compound, space group, system, functional, result, experiment
Ca2Au7Zn12, P-6, -, r2SCAN, elastic stiffness C11 99.3 GPa; elastic stiffness C12 74.9 GPa; elastic stiffness C13 87.1 GPa; elastic stiffness C33 104 GPa; elastic stiffness C44 27.8 GPa, -
LaRh3Si2, Imma, "(101) surface, ending in half a plane of Rh over 2 Si", r2SCAN, workfunction 4.2 eV, -
SrCl2·2H2O, C2/c, -, HSE06, calculated electronic band gap of a single layer 6.01 eV, -
Ag5Hg4P8Cl5, C2/m, -, r2SCAN, modulus of rigidity 21.1 GPa; modulus of elasticity in tension 56.5 GPa; Poisson's ratio 0.34; crystallographic density D_x 6.00 g/cm3; bulk modulus 58.4 GPa; elastic anisotropy index Aᵁ 1.2, -
Sc3TiGa12, P4/mmm, -, r2SCAN, interband ε_2 at 0.5 eV 68; interband ε_2 at 0.75 eV 31; interband ε_2 at 1 eV 24; interband ε_2 at 1.25 eV 23; interband ε_2 at 1.5 eV 32; interband ε_2 at 2 eV 36, -
Ba2CaTe3, P-3m1, "(10-11) surface plane, a half layer of Ca termination above Te, from the bulk band edges", r2SCAN+rVV10, surface ionization energy 4.4 eV, -
Mn15Si26, I-42d, -, PBE0, calculated direct band gap 0.68 eV, "band gap 0.7 eV (single crystal, thermal gap, extrapolated to 0 K, corrected for MnSi precipitates, resistivity vs temperature)"
KAs, P2_12_12_1, -, HSE06, calculated direct band gap 1.34 eV; calculated electronic band gap E_g with SOC included 1.33 eV, -
Lu2Ni2In, Cmmm, -, r2SCAN, plasma energy ħω_p 4.67 eV; √⟨v_F²⟩ 5.77 ×10⁵ m/s; ρ_0λ product 13.7 ×10⁻¹⁶ Ω m²; minimum plasma energy ħω_p 2.92 eV; maximum plasma frequency 5.45 eV; resistivity scaling figure of merit ρλ for the best axis 9.99 ×10⁻¹⁶ Ω m², -
Ga3AlN4, Pm, -, r2SCAN, enthalpy of formation -0.9 eV/atom, -
LaRhCuZn, R3m, -, r2SCAN, ρλ product along the least favorable axis 26.0 ×10⁻¹⁶ Ω m², -
Bi2(SO4)(TeO3)2, C2/c, -, r2SCAN, modulus of rigidity 23.1 GPa; modulus of elasticity in tension 58.1 GPa; Poisson's ratio 0.26; crystallographic density D_x 6.41 g/cm3; bulk modulus 38.1 GPa; elastic anisotropy index Aᵁ 1.8, -
Na3LuCl6, R3, -, r2SCAN, lowest zone-center optical phonon frequency (negative if imaginary) 79.20 cm-1, -
Cu3AsS3.583Se0.417, I-42m, random alloy, HSE06, calculated direct band gap 0.76 eV, -
Li7AgO4, P-43m, -, PBEsol, hole conductivity effective mass (directional harmonic mean) 1.810 m_e; highest Γ-point phonon frequency of the simulation cell 626.5 cm-1, -
Zr5C4N, R-3m, -, r2SCAN, interband ε_2 at 3 eV 10; interband ε_2 at 5 eV 10, -